compound; method; remark; result
Au(111)/Si-ended CoSi(111) stack; r²SCAN+rVV10; -; "W_sep 2.73 J m-2; metal–substrate work of adhesion Wa (not exceeding 2σ_metal) 2.45 J m-2; Young–Dupré contact angle 0 degrees; equilibrium interfacial distance d0 1.40 Å"
film of orthorhombic Sn2S3(001) on β-BaCu4S3(011); r²SCAN+rVV10; -; "W_sep 0.55 J m-2; minimum atom–atom distance between film and substrate 2.25 Å; dipole-induced potential shift at the interface 0.10 eV"
film of tetragonal InGaP2(112) [zincblende (110)] on cubic MgS(100), lattice match 2; r²SCAN+rVV10; -; "W_sep 0.301 J m-2; minimum atom–atom distance between film and substrate 2.54 Å; dipole-induced potential shift at the interface 0.567 eV"
Ag(111)/Si-ended Mo5Si3(110) stack; r²SCAN+rVV10; -; "W_sep 2.06 J m-2; metal–substrate work of adhesion Wa (not exceeding 2σ_metal) 2.06 J m-2; Young–Dupré contact angle 49 degrees; equilibrium interfacial distance d0 1.84 Å"
P-6m2 WC(10-10) on Imma Zn2SnO4(010) [spinel (110)]; r²SCAN+rVV10; this method failed a lab check: work of separation; W_sep 2.32 J m-2
film of L12 ScRh3(110) on rhombohedral BiFeO3(11-20); r²SCAN+rVV10; this method failed a lab check: work of separation; W_sep 3.26 J m-2
Fm-3m TiN(100) on P63/mmc Ru(10-10); r²SCAN+rVV10; -; "W_sep 3.09 J m-2; minimum atom–atom distance between film and substrate 2.13 Å; work function of TiN minus that of Ru -2.07 eV"
film of tetragonal ThOS(001) on cubic InP(100), lattice match 2; r²SCAN+rVV10; -; "W_sep 1.17 J m-2; minimum atom–atom distance between film and substrate 2.70 Å; dipole-induced potential shift at the interface 0.381 eV"
Fm-3m Al(100) on Pnma TaVO5(100); r²SCAN+rVV10; this method failed a lab check: work of separation; W_sep 0.77 J m-2
film of cubic LaNi2(100) on cubic spinel ZnAl2S4(100); r²SCAN+rVV10; this method failed a lab check: work of separation; W_sep 2.70 J m-2
film of rhombohedral CuGaO2(01-12) on cubic CdS(100); r²SCAN+rVV10; -; "W_sep 0.646 J m-2; minimum atom–atom distance between film and substrate 2.26 Å; dipole-induced potential shift at the interface 0.221 eV"
P21/c Ag2SiS3(10-1) on I41/amd ZrSiO4(100); r²SCAN+rVV10; -; "W_sep 0.460 J m-2; minimum atom–atom distance between film and substrate 1.70 Å; dipole-induced potential shift at the interface 1.12 eV"